Calculated properties

| Crystal | Symmetry | Theory | Highest phonon energy [meV] |
|---|---|---|---|
| Sc4PdPt2Zn | R-3m | DFT (r2SCAN) | 35 |
| ThCu2Si2 | I4/mmm | PBEsol with spin–orbit coupling | 52 |
| DyRuAsO | P4/nmm | DFT (r2SCAN) | 69 |
| Sc3Sb2Te | P63/mmc | DFT (r2SCAN) | 30 |